First-principles data

(1 1 0)-oriented Tl3NbSe4 surface (I-43m), top layer a half layer of Tl, then Se, from the bulk band edges / HSE06 hybrid DFT / surface ionization energy: 5.51 eV
(0 1 0)-oriented Cs(NH3)OH surface (P21/c), top layer H, then N, from the bulk band edges / r2SCAN+rVV10 / surface ionization energy: 4.90 eV
(1 0 1)-oriented Cu2Al2Te3S surface (C2) / r2SCAN+rVV10 / surface ionization energy: 5.17 eV
Ga2SeS (R3m), sheet, 4 layers / rev-vdW-DF2 (remark: doubtful) / surface ionization energy: 5.09 eV